{"compound": "Ta₇Ge", "space_group": "Pm3̄", "method": "WC", "cell volume V (Z = 1) [Å³]": 140.3}
{"compound": "Sc6GeS3", "space_group": "P21/m", "method": "r2SCAN+rVV10", "cell volume V [Å³]": 393.0, "number of atoms in the cell": 20}
{"compound": "Ir₂PdGa", "space_group": "P4/mmm", "method": "OFR2", "cell volume V (4 atoms) [Å³]": 56.53}
{"compound": "AuCu2AsSe3S", "space_group": "Cm", "method": "PET-OMat-S (machine-learned potential)", "cell volume V (16 atoms) [Å³]": 362.7, "volume per atom [Å³]": 22.67}